crystal & space group & functional & energy of formation [eV per atom] \\
\hline
rhombohedral Al2 C3 Hf5 & R-3m & SevenNet-0 (machine-learned potential) & -0.79 \\